Computed values

DFT (r2SCAN) gives YAg4Si2 (Cmmm) a mean Bader basin volume (Y) of 15.9 Å³, a mean Bader basin volume (Ag) of 18.4 Å³ and a mean Bader basin volume (Si) of 18.5 Å³.

DFT (r2SCAN) gives Ag14AuIn (Amm2) a mean Bader basin volume (Ag) of 17.4 Å³, a mean Bader basin volume (Au) of 20.5 Å³ and a mean Bader basin volume (In) of 17.4 Å³.

r2SCAN+rVV10 predicts that PtIn6Bi2 (P-62m) has a mean Bader basin volume (Pt) of 24.7 Å³, a mean Bader basin volume (In) of 24.1 Å³ and a mean Bader basin volume (Bi) of 32.7 Å³.

r2SCAN+rVV10 gives C18H14F4I2N4 (C2/m) a mean Bader basin volume (C) of 9.0 Å³, a mean Bader basin volume (H) of 6.2 Å³, a mean Bader basin volume (N) of 15.3 Å³, a mean Bader basin volume (I) of 39.1 Å³ and a mean Bader basin volume (F) of 15.0 Å³.

DFT (r2SCAN) predicts that La2Au4Al3Sn (P-4m2) has a mean Bader basin volume (La) of 22.6 Å³, a mean Bader basin volume (Au) of 29.9 Å³, a mean Bader basin volume (Al) of 9.8 Å³ and a mean Bader basin volume (Sn) of 22.0 Å³.

r2SCAN+U predicts that Fr4NpF10 (I4/m) has a mean Bader basin volume (Fr) of 41.6 Å³, a mean Bader basin volume (Np) of 13.3 Å³ and a mean Bader basin volume (F) of 16.4 Å³.

r2SCAN+U gives Ba2CoTeO6 (C2/m) a mean Bader basin volume (Ba) of 22.1 Å³, a mean Bader basin volume (Co) of 9.1 Å³, a mean Bader basin volume (Te) of 8.3 Å³ and a mean Bader basin volume (O) of 13.0 Å³.

DFT (r2SCAN) gives Y2CoNi3Si4 (P-4m2) a mean Bader basin volume (Y) of 14.1 Å³, a mean Bader basin volume (Co) of 14.0 Å³, a mean Bader basin volume (Ni) of 14.9 Å³ and a mean Bader basin volume (Si) of 14.9 Å³.

DFT (r2SCAN) predicts that Y8NiZn2 (C2/m) has a mean Bader basin volume (Y) of 22.4 Å³, a mean Bader basin volume (Ni) of 38.7 Å³ and a mean Bader basin volume (Zn) of 37.3 Å³.

r2SCAN+rVV10 predicts that SrAgPb2Cl8 (P2/m) has a mean Bader basin volume (Ag) of 17.6 Å³, a mean Bader basin volume (Sr) of 19.5 Å³, a mean Bader basin volume (Pb) of 23.4 Å³ and a mean Bader basin volume (Cl) of 33.2 Å³.

r2SCAN+rVV10 gives Rb2GeCl5F (I4mm) a mean Bader basin volume (Rb) of 26.9 Å³, a mean Bader basin volume (Ge) of 8.1 Å³, a mean Bader basin volume (Cl) of 29.4 Å³ and a mean Bader basin volume (F) of 18.3 Å³.

DFT (r2SCAN) gives Y4Mg3Al (R-3m) a mean Bader basin volume (Y) of 21.7 Å³, a mean Bader basin volume (Mg) of 27.3 Å³ and a mean Bader basin volume (Al) of 42.6 Å³.

DFT (r2SCAN) gives Na4AgTeO6 (C2/c) a mean Bader basin volume (Na) of 8.0 Å³, a mean Bader basin volume (Ag) of 17.4 Å³, a mean Bader basin volume (Te) of 8.8 Å³ and a mean Bader basin volume (O) of 15.0 Å³.

r2SCAN+U predicts that Fe4O3F5 (Cm) has a mean Bader basin volume (Fe) of 8.1 Å³, a mean Bader basin volume (O) of 13.5 Å³ and a mean Bader basin volume (F) of 12.4 Å³.

DFT (r2SCAN) predicts that BaAg3Si2 (C2/m) has a mean Bader basin volume (Ba) of 26.8 Å³, a mean Bader basin volume (Ag) of 20.1 Å³ and a mean Bader basin volume (Si) of 20.9 Å³.

r2SCAN+U+rVV10 gives Cu2ICl3 (Pm) a mean Bader basin volume (Cu) of 11.8 Å³, a mean Bader basin volume (I) of 36.5 Å³ and a mean Bader basin volume (Cl) of 27.8 Å³.